Calculated properties

crystal  symmetry  theory  result
BaYMnS4  P-1  r²SCAN  net magnetic moment 0.0 μB/atom
rhombohedral TiSeS  R3m, no. 160  r²SCAN+rVV10  net magnetic moment 0.0 μB/atom
orthorhombic C3H5N3O5Sr  Ima2, no. 46  r²SCAN+rVV10  distance to the next valence band 0.00 eV
triclinic C16H16CuN4O8  P-1, no. 2  r²SCAN+rVV10 shifted to the HSE06 gap  refractive index at long wavelengths 1.79; electronic permittivity 3.22; refractive index at 589 nm 1.85; birefringence at long wavelengths 0.421; birefringence at 589 nm 0.490; onset of direct absorption at 1 per μm 2.44 eV